DFT results

Cd1 F1 P1 Sr1 (P4/nmm) / DFT (r2SCAN) / energy spacing of the two uppermost valence bands: 0.00 eV
barium praseodymium protactinium sulfide Ba2PrPaS6 (P2_1/c) / r²SCAN+rVV10 / energy spacing of the two uppermost valence bands: 0.00 eV